We ran HSE06 with spin–orbit coupling on the Si0.78125Ge0.125Sn0.09375/Si1−xGex (x = 0.125) heterojunction, coherently strained to (001)-oriented Si0.875Ge0.125 and found that its conduction band step from the first layer to the second layer is 0.0123 eV, its valence band step from the second layer to the first layer is 0.377 eV, its calculated Eg(first layer) is 0.681 eV and its calculated Eg(second layer) is 1.07 eV.
We ran a dielectric-dependent hybrid with spin–orbit coupling on the LaGaxSc1−xO3 (x = 0.25)/BaxSr1−xHfO3 (x = 0.5) heterojunction, coherently strained to (001)-oriented Ba0.5Sr0.5HfO3 (remark: this method failed a lab check: barrier for electrons) and found that its conduction band step from the first layer to the second layer is -0.688 eV.
When the In0.375Ga0.625As0.4375Sb0.5625/InAs heterojunction, coherently strained to (001)-oriented InAs is calculated with HSE06 with spin–orbit coupling, the conduction band step from the first layer to the second layer is -0.416 eV, the valence band step from the second layer to the first layer is 0.392 eV, the calculated Eg(first layer) is 0.323 eV and the calculated Eg(second layer) is 0.300 eV.
We ran HSE06 with spin–orbit coupling on the AlxGa1−xAs (x = 0.0625)/AlAs heterojunction, coherently strained to (001)-oriented AlAs0.875Sb0.125 and found that its conduction band step from the first layer to the second layer is 0.149 eV, its valence band step from the second layer to the first layer is 0.561 eV, its calculated Eg(first layer) is 1.188 eV and its calculated Eg(second layer) is 1.898 eV.
We ran a dielectric-dependent hybrid with spin–orbit coupling on YScO3/Ba0.5Ca0.5SnO3 on GdScO3(001) (remark: this method failed a lab check: barrier for electrons) and found that its conduction band step from the first layer to the second layer is -3.208 eV.
We ran HSE06 with spin–orbit coupling on the GaAs/In0.125Al0.1875Ga0.6875As heterojunction, coherently strained to (001)-oriented GaAs and found that its conduction band step from the first layer to the second layer is 0.032 eV, its valence band step from the second layer to the first layer is 0.047 eV, its calculated Eg(first layer) is 1.304 eV and its calculated Eg(second layer) is 1.384 eV.
When the In0.1875Al0.375Ga0.4375As/GaAs heterojunction, coherently strained to (001)-oriented GaAs is calculated with HSE06 with spin–orbit coupling, the conduction band step from the first layer to the second layer is -0.161 eV, the valence band step from the second layer to the first layer is -0.135 eV, the calculated Eg(first layer) is 1.600 eV and the calculated Eg(second layer) is 1.304 eV.
When the LaxBi1−xAlO3 (x = 0.5)/LaAlxSc1−xO3 (x = 0.75) heterojunction, coherently strained to (001)-oriented NdGaO3 is calculated with a dielectric-dependent hybrid with spin–orbit coupling (remark: this method failed a lab check: barrier for electrons), the conduction band step from the first layer to the second layer is 1.207 eV.
When Na0.5Ag0.5Ta0.5Nb0.5O3/LaAlO3 on Na0.5Ag0.5Ta0.5Nb0.5O3(001) is calculated with a dielectric-dependent hybrid with spin–orbit coupling (remark: this method failed a lab check: barrier for electrons), the conduction band step from the first layer to the second layer is 1.852 eV.
We ran a dielectric-dependent hybrid with spin–orbit coupling on the BiScO3/KxNa1−xSbO3 (x = 0.5) heterojunction, coherently strained to (001)-oriented KTaO3 (remark: this method failed a lab check: barrier for electrons) and found that its conduction band step from the first layer to the second layer is -2.64 eV.
When AlAs0.0625Sb0.9375/In0.25Al0.75Sb on In0.125Al0.875Sb(001) is calculated with HSE06 with spin–orbit coupling, the conduction band step from the first layer to the second layer is 0.147 eV, the valence band step from the second layer to the first layer is -0.128 eV, the calculated Eg(first layer) is 1.389 eV and the calculated Eg(second layer) is 1.408 eV.
We ran a dielectric-dependent hybrid with spin–orbit coupling on Ba0.5Sr0.5Hf0.5Ge0.5O3/La0.5Bi0.5Al0.25Sc0.75O3 on KNbO3(001) (remark: this method failed a lab check: barrier for electrons) and found that its conduction band step from the first layer to the second layer is -1.620 eV.
When β-Al0.25In0.25Ga1.5O3/β-Al1.5In0.25Ga0.25O3 on β-Al0.25In0.25Ga1.5O3(010) is calculated with a dielectric-dependent hybrid with spin–orbit coupling, the conduction band step from the first layer to the second layer is 0.927 eV, the calculated Eg(first layer) is 4.94 eV and the calculated Eg(second layer) is 6.07 eV.
We ran a dielectric-dependent hybrid with spin–orbit coupling on K0.5Ag0.5NbO3/SrZrO3 on KTaO3(001) (remark: this method failed a lab check: barrier for electrons) and found that its conduction band step from the first layer to the second layer is 2.454 eV.
When Si/Ge on Ge(001) is calculated with HSE06 with spin–orbit coupling, the conduction band step from the first layer to the second layer is 0.769 eV, the valence band step from the second layer to the first layer is -0.522 eV, the calculated Eg(first layer) is 0.469 eV and the calculated Eg(second layer) is 0.716 eV. In experiments on the interface of Ge with Si, the conduction band offset is 0.16 eV (Si's edge is the higher, average over several interfaces, amorphous or crystalline overlayers, photoemission). In experiments on the interface of Si with Ge, the valence band offset is 0.17 eV (Ge's edge is the higher, (100) face, pseudomorphic, strained Si on Ge substrate; derived using calculated deformation potentials, core-level photoemission).
When the In0.0625Al0.8125Ga0.125As/InP heterojunction, coherently strained to (001)-oriented InP is calculated with HSE06 with spin–orbit coupling, the conduction band step from the first layer to the second layer is -0.425 eV, the valence band step from the second layer to the first layer is 0.161 eV, the calculated Eg(first layer) is 1.649 eV and the calculated Eg(second layer) is 1.384 eV.
We ran a dielectric-dependent hybrid with spin–orbit coupling on SrHf0.25Sn0.75O3/Ba0.5Sr0.5TiO3 on Ba0.5Sr0.5TiO3(001) (remark: this method failed a lab check: barrier for electrons) and found that its conduction band step from the first layer to the second layer is -1.338 eV.
We ran HSE06 with spin–orbit coupling on In0.75Ga0.25As/In0.3125Al0.1875Ga0.5As0.4375P0.5625 on In0.375Al0.625As(001) and found that its conduction band step from the first layer to the second layer is 0.719 eV, its valence band step from the second layer to the first layer is 0.321 eV, its calculated Eg(first layer) is 0.460 eV and its calculated Eg(second layer) is 1.50 eV.
We ran HSE06 with spin–orbit coupling on the In0.9375Al0.0625As0.6875Sb0.3125/InxAl1−xSb (x = 0.125) heterojunction, coherently strained to (001)-oriented In0.125Al0.875Sb and found that its conduction band step from the first layer to the second layer is 1.36 eV, its valence band step from the second layer to the first layer is 0.0487 eV, its calculated Eg(first layer) is 0.0800 eV and its calculated Eg(second layer) is 1.49 eV.
We ran HSE06 with spin–orbit coupling on the Al0.625Ga0.375As0.875Sb0.125/InxGa1−xP (x = 0.5) heterojunction, coherently strained to (001)-oriented GaAs and found that its conduction band step from the first layer to the second layer is -0.111 eV, its valence band step from the second layer to the first layer is 0.438 eV, its calculated Eg(first layer) is 1.61 eV and its calculated Eg(second layer) is 1.94 eV.
When the KNbO3/Sr0.5Pb0.5Hf0.5Sn0.5O3 heterojunction, coherently strained to (001)-oriented KNbO3 is calculated with a dielectric-dependent hybrid with spin–orbit coupling (remark: this method failed a lab check: barrier for electrons), the conduction band step from the first layer to the second layer is 1.808 eV.
We ran HSE06 with spin–orbit coupling on the InxAl1−xP (x = 0.5)/GaAs1−xPx (x = 0.0625) heterojunction, coherently strained to (001)-oriented AlAs0.75P0.25 and found that its conduction band step from the first layer to the second layer is -0.070 eV, its valence band step from the second layer to the first layer is -0.736 eV, its calculated Eg(first layer) is 2.213 eV and its calculated Eg(second layer) is 1.406 eV.
We ran HSE06 with spin–orbit coupling on the In0.5625Al0.4375As0.875Sb0.125/In0.3125Ga0.6875As0.25Sb0.75 heterojunction, coherently strained to (001)-oriented InAs and found that its conduction band step from the first layer to the second layer is 0.032 eV, its valence band step from the second layer to the first layer is -0.533 eV, its calculated Eg(first layer) is 0.814 eV and its calculated Eg(second layer) is 0.313 eV.
We ran HSE06 with spin–orbit coupling on In0.25Al0.625Ga0.125As/In0.5625Ga0.4375As on InP(001) and found that its conduction band step from the first layer to the second layer is -0.712 eV, its valence band step from the second layer to the first layer is -0.264 eV, its calculated Eg(first layer) is 1.577 eV and its calculated Eg(second layer) is 0.601 eV.
We ran HSE06 with spin–orbit coupling on the AlxGa1−xAs (x = 0.375)/InxGa1−xP (x = 0.3125) heterojunction, coherently strained to (001)-oriented GaAs and found that its conduction band step from the first layer to the second layer is -0.046 eV, its valence band step from the second layer to the first layer is 0.194 eV, its calculated Eg(first layer) is 1.812 eV and its calculated Eg(second layer) is 1.960 eV.
When the AlxGa1−xN (x = 0.125)/In0.125Al0.3125Ga0.5625N heterojunction, coherently strained to (0001)-oriented GaN is calculated with HSE06 with spin–orbit coupling, the conduction band step from the first layer to the second layer is -0.141 eV, the calculated Eg(first layer) is 3.47 eV and the calculated Eg(second layer) is 3.24 eV.
When the InxAl1−xAs (x = 0.6875)/In0.625Ga0.375As0.8125Sb0.1875 heterojunction, coherently strained to (001)-oriented In0.6875Al0.3125As is calculated with HSE06 with spin–orbit coupling, the conduction band step from the first layer to the second layer is -0.292 eV, the valence band step from the second layer to the first layer is -0.381 eV, the calculated Eg(first layer) is 0.980 eV and the calculated Eg(second layer) is 0.307 eV.
We ran HSE06 with spin–orbit coupling on AlN/Al0.8125Ga0.1875N on AlN(0001) and found that its conduction band step from the first layer to the second layer is -0.369 eV, its calculated Eg(first layer) is 5.636 eV and its calculated Eg(second layer) is 5.180 eV.
We ran a dielectric-dependent hybrid with spin–orbit coupling on the Ba0.5Pb0.5Zr0.25Sn0.75O3/LaLuO3 heterojunction, coherently strained to (001)-oriented Ba0.5Pb0.5Zr0.25Sn0.75O3 (remark: this method failed a lab check: barrier for electrons) and found that its conduction band step from the first layer to the second layer is 2.683 eV.
We ran a dielectric-dependent hybrid with spin–orbit coupling on the β-Ga2O3/β-(InxGa1−x)2O3 (x = 0.25) heterojunction, coherently strained to (010)-oriented β-AlIn0.5Ga0.5O3 and found that its conduction band step from the first layer to the second layer is -0.440 eV, its calculated Eg(first layer) is 4.93 eV and its calculated Eg(second layer) is 4.45 eV.
When the β-(InxGa1−x)2O3 (x = 0.125)/β-Al0.5In0.25Ga1.25O3 heterojunction, coherently strained to (−201)-oriented β-Al0.25In0.25Ga1.5O3 is calculated with a dielectric-dependent hybrid with spin–orbit coupling, the conduction band step from the first layer to the second layer is 0.317 eV, the calculated Eg(first layer) is 4.80 eV and the calculated Eg(second layer) is 5.07 eV.
When the AlxGa1−xN (x = 0.3125)/In0.0625Al0.4375Ga0.5N heterojunction, coherently strained to (10−10)-oriented GaN is calculated with HSE06 with spin–orbit coupling, the conduction band step from the first layer to the second layer is -0.030 eV, the calculated Eg(first layer) is 3.695 eV and the calculated Eg(second layer) is 3.730 eV.